compound, space group, functional, unit-cell volume (Z = 1) [Å³]
CoNiSi₄ (cobalt nickel silicide), P4/mmm, GGA-PBEsol, 75.87